Formula  Symmetry  Method  Average volume per atom [Å³/atom]
tetragonal Ti-Nb-Ru compound TiNbRu2  P4/mmm, no. 123  r2SCAN  15.0
monoclinic BiSbSTeSe  Cm, no. 8  r2SCAN+D4  29.8